DFT results

AsGa4InSb4(010) surface [Cm, no. 8], film 4.3 angstroms in thickness
functional: HISS
remark: doubtful: it includes the strain energy of another functional's geometry
surface energy: 0.45 J/m2

Ga8Se7Te [P3m1, no. 156]
functional: DFT (LDA)
remark: doubtful: it includes the strain energy of another functional's geometry
formation energy: -0.50 eV/atom

Ga5Ni6Zn [Cmmm, no. 65]
functional: DFT-r2SCAN
reflectance (450 nm): 41 %
reflectance (550 nm): 39 %
reflectance (633 nm): 44 %
reflectance (650 nm): 45 %

NbS2 [P-6m2], at 3 GPa
functional: rev-vdW-DF2
density of states within about 0.2 eV of the Fermi level: 0.900 states/eV per atom
mean Fermi velocity: 2.601 10⁵ m/s